{"formula": "LaNi4Rh", "sg": "Cmmm", "xc": "r2SCAN", "energy above hull [meV/atom]": 6, "cohesive energy [eV/atom]": 4.96, "states at Fermi level [per eV per atom]": 0.77, "unenhanced Sommerfeld coefficient [mJ/(mol K²)]": 10.86, "density [g/cm³]": 8.99}
{"formula": "AlZn2Fe5", "sg": "No. 139", "xc": "r2SCAN", "energy above hull [meV/atom]": 25, "cohesive energy [eV/atom]": 3.82, "states at Fermi level [per eV per atom]": 0.42, "unenhanced Sommerfeld coefficient [mJ/(mol K²)]": 7.92, "density [g/cm³]": 7.33}
{"formula": "Zn3Mg2Sc", "sg": "No. 164", "xc": "r2SCAN", "energy above hull [meV/atom]": 23, "cohesive energy [eV/atom]": 2.22, "states at Fermi level [per eV per atom]": 0.33, "unenhanced Sommerfeld coefficient [mJ/(mol K²)]": 4.62, "density [g/cm³]": 4.59}
{"formula": "Pd6MgAs2", "sg": "No. 12", "xc": "r2SCAN", "energy above hull [meV/atom]": 110, "cohesive energy [eV/atom]": 3.94, "states at Fermi level [per eV per atom]": 0.43, "unenhanced Sommerfeld coefficient [mJ/(mol K²)]": 9.18, "density [g/cm³]": 9.76}
{"formula": "NpTl2K3S6", "sg": "No. 12", "xc": "r²SCAN+rVV10", "energy above hull [meV/atom]": 70, "cohesive energy [eV/atom]": 3.71, "states at Fermi level [per eV per atom]": 0.43, "unenhanced Sommerfeld coefficient [mJ/(mol K²)]": 12.0, "density [g/cm³]": 5.08, "formation energy with spin-orbit coupling [eV/atom]": -1.122}
{"formula": "Y5Si2Bi2", "sg": "No. 64", "xc": "r²SCAN+rVV10", "energy above hull [meV/atom]": 0.0, "cohesive energy [eV/atom]": 5.02, "states at Fermi level [per eV per atom]": 0.59, "unenhanced Sommerfeld coefficient [mJ/(mol K²)]": 12.51, "density [g/cm³]": 6.37, "formation energy with spin-orbit coupling [eV/atom]": -0.963}
{"formula": "ZnIr2RuMg2Y3", "sg": "No. 38", "xc": "r2SCAN", "energy above hull [meV/atom]": 39, "cohesive energy [eV/atom]": 4.77, "states at Fermi level [per eV per atom]": 0.31, "unenhanced Sommerfeld coefficient [mJ/(mol K²)]": 6.48, "density [g/cm³]": 8.06, "formation energy with spin-orbit coupling [eV/atom]": -0.546}
{"formula": "Nb2Se8Br", "sg": "I422", "xc": "r²SCAN+rVV10", "energy above hull [meV/atom]": 0.0, "cohesive energy [eV/atom]": 3.99, "states at Fermi level [per eV per atom]": 0.10, "unenhanced Sommerfeld coefficient [mJ/(mol K²)]": 2.4, "density [g/cm³]": 5.28}
{"formula": "Y4Co3C5", "sg": "C2/m", "xc": "r2SCAN", "energy above hull [meV/atom]": 57, "cohesive energy [eV/atom]": 6.06, "states at Fermi level [per eV per atom]": 0.33, "unenhanced Sommerfeld coefficient [mJ/(mol K²)]": 9.4, "density [g/cm³]": 5.57}
{"formula": "Ba6BiSe2Br3", "sg": "C2/m", "xc": "r²SCAN+rVV10", "energy above hull [meV/atom]": 19, "cohesive energy [eV/atom]": 4.16, "states at Fermi level [per eV per atom]": 0.37, "unenhanced Sommerfeld coefficient [mJ/(mol K²)]": 10.4, "density [g/cm³]": 5.26, "formation energy with spin-orbit coupling [eV/atom]": -2.006}
{"formula": "Mn3ScB2", "sg": "No. 191", "xc": "r2SCAN", "energy above hull [meV/atom]": 92, "cohesive energy [eV/atom]": 4.71, "states at Fermi level [per eV per atom]": 0.47, "unenhanced Sommerfeld coefficient [mJ/(mol K²)]": 6.66, "density [g/cm³]": 5.61}
{"formula": "WVTa2", "sg": "No. 225", "xc": "r2SCAN", "energy above hull [meV/atom]": 52, "cohesive energy [eV/atom]": 7.21, "states at Fermi level [per eV per atom]": 0.72, "unenhanced Sommerfeld coefficient [mJ/(mol K²)]": 6.76, "density [g/cm³]": 14.92, "formation energy with spin-orbit coupling [eV/atom]": -0.073}
{"formula": "Pd6Ca2SiB", "sg": "No. 166", "xc": "r2SCAN", "energy above hull [meV/atom]": 55, "cohesive energy [eV/atom]": 4.64, "states at Fermi level [per eV per atom]": 0.35, "unenhanced Sommerfeld coefficient [mJ/(mol K²)]": 8.2, "density [g/cm³]": 7.31}
{"formula": "Sr8PtAu2", "sg": "C2/m", "xc": "r2SCAN", "energy above hull [meV/atom]": 20, "cohesive energy [eV/atom]": 2.96, "states at Fermi level [per eV per atom]": 0.67, "unenhanced Sommerfeld coefficient [mJ/(mol K²)]": 17.3, "density [g/cm³]": 4.64, "formation energy with spin-orbit coupling [eV/atom]": -0.506}
{"formula": "CrLi2S3", "sg": "No. 15", "xc": "r2SCAN", "energy above hull [meV/atom]": 116, "cohesive energy [eV/atom]": 3.71, "states at Fermi level [per eV per atom]": 0.24, "unenhanced Sommerfeld coefficient [mJ/(mol K²)]": 3.36, "density [g/cm³]": 2.84}
{"formula": "RuLa2", "sg": "No. 136", "xc": "r2SCAN", "energy above hull [meV/atom]": 36, "cohesive energy [eV/atom]": 5.00, "states at Fermi level [per eV per atom]": 0.39, "unenhanced Sommerfeld coefficient [mJ/(mol K²)]": 2.76, "density [g/cm³]": 6.54}
{"formula": "Ni3Li2Ge2", "sg": "No. 166", "xc": "r2SCAN", "energy above hull [meV/atom]": 0.0, "cohesive energy [eV/atom]": 3.91, "states at Fermi level [per eV per atom]": 0.39, "unenhanced Sommerfeld coefficient [mJ/(mol K²)]": 6.37, "density [g/cm³]": 6.27}
{"formula": "ScCu6O8I", "sg": "No. 225", "xc": "r2SCAN", "energy above hull [meV/atom]": 0.0, "cohesive energy [eV/atom]": 4.43, "states at Fermi level [per eV per atom]": 0.22, "unenhanced Sommerfeld coefficient [mJ/(mol K²)]": 8.2, "density [g/cm³]": 5.97, "formation energy with spin-orbit coupling [eV/atom]": -1.216}
{"formula": "La4YS5", "sg": "I4/m", "xc": "r2SCAN", "energy above hull [meV/atom]": 17, "cohesive energy [eV/atom]": 5.85, "states at Fermi level [per eV per atom]": 0.56, "unenhanced Sommerfeld coefficient [mJ/(mol K²)]": 13.1, "density [g/cm³]": 5.42}
{"formula": "YCaSr2S4", "sg": "No. 10", "xc": "r2SCAN", "energy above hull [meV/atom]": 28, "cohesive energy [eV/atom]": 5.09, "states at Fermi level [per eV per atom]": 0.23, "unenhanced Sommerfeld coefficient [mJ/(mol K²)]": 4.32, "density [g/cm³]": 3.68}
{"formula": "Co2TiGa", "sg": "P4/mmm", "xc": "r2SCAN", "energy above hull [meV/atom]": 127, "cohesive energy [eV/atom]": 4.63, "states at Fermi level [per eV per atom]": 0.27, "unenhanced Sommerfeld coefficient [mJ/(mol K²)]": 2.56, "density [g/cm³]": 7.95}
{"formula": "GaMgSc2", "sg": "No. 123", "xc": "r2SCAN", "energy above hull [meV/atom]": 52, "cohesive energy [eV/atom]": 3.51, "states at Fermi level [per eV per atom]": 0.59, "unenhanced Sommerfeld coefficient [mJ/(mol K²)]": 5.60, "density [g/cm³]": 3.69}
{"formula": "PdAu15", "sg": "P-6m2", "xc": "r2SCAN", "energy above hull [meV/atom]": 11, "cohesive energy [eV/atom]": 3.48, "states at Fermi level [per eV per atom]": 0.31, "unenhanced Sommerfeld coefficient [mJ/(mol K²)]": 11.7, "density [g/cm³]": 18.24, "formation energy with spin-orbit coupling [eV/atom]": -0.014}
{"formula": "Y4PtSe3", "sg": "I4/mmm", "xc": "r2SCAN", "energy above hull [meV/atom]": 67, "cohesive energy [eV/atom]": 5.54, "states at Fermi level [per eV per atom]": 0.65, "unenhanced Sommerfeld coefficient [mJ/(mol K²)]": 12.32, "density [g/cm³]": 6.72, "formation energy with spin-orbit coupling [eV/atom]": -1.826}